Computed values

formula	symmetry	method	result
Si2NbTa2C5	Imm2	PBE	unit cell volume (Z = 2) 206.2 Å³
Sr2TaNbN2O4	I4	r²SCAN	unit cell volume (20 atoms) 266.9 Å³; volume per atom 13.34 Å³
Cr$_9$Si$_2$O$_{15}$(CH$_3$)$_2$(BO$_3$)	P3	r2SCAN+U+rVV10	unit cell volume 869.4 Å³; number of atoms in the cell 76
Co5Pt	R32	r²SCAN	unit cell volume (hexagonal axes) 208.8 Å³; number of formula units Z 3; volume per atom 11.60 Å³
actinium cobalt molybdenum oxide Ac$_4$Co$_3$MoO$_{12}$	P2$_1$/c	r2SCAN+U	unit cell volume 533.6 Å³; number of atoms in the cell 40
strontium scandium selenide SrSc$_2$Se$_4$	Fd$\bar{3}$m	r²SCAN	unit cell volume (Z = 8) 1621 Å³; volume per atom 28.94 Å³
Mn$_5$Fe intermetallic	Amm2	MEAM (force field)	unit cell volume 147.9 Å³; number of formula units Z 2
CdI2-type HfSe$_2$	-	PET-OMAD-S+D3(BJ) (machine-learned potential)	unit cell volume 67.53 Å³; number of formula units Z 1; volume per atom 22.51 Å³
Ag$_2$Al$_3$ intermetallic	P$\bar{3}$m1	r²SCAN	unit cell volume (5 atoms) 88.14 Å³; volume per atom 17.63 Å³
CsRbH$_2$Cl$_4$	I422	HSE06	unit cell volume 470.9 Å³; number of formula units Z 2
zirconium tin oxide ZrSn$_2$O$_6$	P4$_2$/mnm	r²SCAN	unit cell volume (18 atoms) 223.2 Å³
In$_4$As$_3$N	Pm$\bar{3}$m	r²SCAN	unit cell volume (8 atoms) 165.5 Å³
NbO8Ti2W	Immm, No. 71	PBEsol	unit cell volume 261.0 Å³; number of atoms in the cell 24
ordered InGa$_{0.5}$Al$_{0.5}$S$_3$	Cm	LDA	unit cell volume 407.1 Å³; number of atoms in the cell 20
Cu5Ge	P2/m	PBEsol	unit cell volume 71.38 Å³; number of formula units Z 1
SiGeO$_4$	I4$_1$md	rigid-ion Morse (force field)	unit cell volume 213.5 Å³; number of formula units Z 4; volume per atom 8.894 Å³